First-principles data

[r2SCAN+rVV10] monoclinic Ru4Si5O20 [C2]: formation energy per atom = -2.07 eV/atom
[optB86b-vdW] monoclinic Tl3SbS3 [Cm] (remark: doubtful: it includes the strain energy of another functional's geometry): formation energy per atom = 0.01 eV/atom